| formula | symmetry | method | r2SCAN isobaric heat capacity at 300 K [J/(mol K)] | observed |
|---|---|---|---|---|
| tetragonal Al4Si7P5 | #115 | r2SCAN, quasi-harmonic to first order, at constant pressure, with the electrons' part, if any | 328 | - |
| Zr3B4C | R-3m | r2SCAN, quasi-harmonic to first order, at constant pressure, with the electrons' part, if any | 137.6 | - |
| orthorhombic LiBO2 | #33 | r2SCAN, quasi-harmonic to first order, at constant pressure, with the electrons' part, if any | 54.4 | LiBO2 (P21/c): heat capacity = 14.3 cal/(mol K) (298 K) |
| MnFeCoSi | F-43m | r2SCAN, quasi-harmonic to first order, at constant pressure, with the electrons' part, if any | 90.0 | - |
| BaCu2TiSe4 | P2/c | r2SCAN, quasi-harmonic to first order, at constant pressure, with the electrons' part, if any | 192.0 | - |
| monoclinic Eu3MgSi2O8 | #15 | r2SCAN, quasi-harmonic to first order, at constant pressure, with the electrons' part, if any | 265 | - |
| AlB2-type DyGa2 | - | r2SCAN, quasi-harmonic to first order, at constant pressure, with the electrons' part, if any | 73.5 | - |
| CuAu-ordered CuInS2 | - | r2SCAN, quasi-harmonic to first order, at constant pressure, with the electrons' part, if any | 92.4 | - |